With r²SCAN, we obtain for HfTiN [I41md] a mean linear thermal expansion at 300 K in the full quasi-harmonic approximation by r2SCAN of 5.3 10⁻⁶/K and a share of the positive part of the expansion at 300 K that modes with a negative Grüneisen parameter cancel, by r2SCAN of 4 %.

With r²SCAN, we obtain for Ba2SrNp3N8 [R3m] a field gradient Vzz (Sr) of 9.24 ×10²¹ V/m², a field gradient's asymmetry (Sr) of 0.00, a quadrupole coupling size (Sr) of 68.2 MHz and a highest NQR line (Sr) of 11.4 MHz.

Calculations on Ca2YNi9 [R-3m] with r²SCAN yield a states at the Fermi level per eV per atom of its element (Ca 3d) of 0.17, a states at the Fermi level per eV per atom of its element (Y 4d) of 0.27 and a states at the Fermi level per eV per atom of its element (Ni 3d) of 0.64.

Calculations on AuAlO2 [Pna2_1] with GGA-PBEsol (remark: without LO-TO splitting) yield a top optical phonon of 860 cm⁻¹.

Calculations on Zr2Nb2Ge3 [C2/m] ((001) in-plane biaxial strain of +1.5%) with BEEF-vdW yield a density of states within about 0.2 eV of the Fermi level of 0.455 states/eV per atom.

With r²SCAN, we obtain for Sr3Mg2 [P4/mbm] a bulk modulus of 18 GPa.

With r²SCAN, we obtain for LaYPd4Ga2 [P-6m2] an elastic constant (C11) of 169 GPa, an elastic constant (C12) of 95.0 GPa, an elastic constant (C13) of 69.8 GPa, an elastic constant (C33) of 133 GPa and an elastic constant (C44) of 28.4 GPa.

Calculations on a hole trapped by its own lattice distortion in Mg2HgTe3 [Cc] with r2SCAN+rVV10 (remark: no self-trapped carrier was found) yield a trapping energy of 0.00 eV.

With r2SCAN+rVV10, we obtain for P-3m1 BaMg2As2(0001) on C2/m MnPS3(001) a work of separation of 0.29 J/m², a shortest distance across of 2.88 Å and an interface dipole of 0.03 eV.

With r2SCAN with HSE06 band edges, we obtain for a Zn-on-Mg antisite in MgZn3O4 [Cm] (under the most favorable growth conditions for the defect) (remark: Its formation energy is below zero at every Fermi level, so either the crystal takes up this defect in bulk, or a competing phase that would limit it isn't listed) a formation energy with Fermi level at valence band top (charge 0) of -0.11 eV.

With r²SCAN, we obtain for Mg6Rh5Ga [Immm] a bulk modulus of 116 GPa.

With HSE, we obtain for MoSeTe [R3m] ((0001) in-plane biaxial strain of +1.5%) a computed smallest direct gap of 1.669 eV.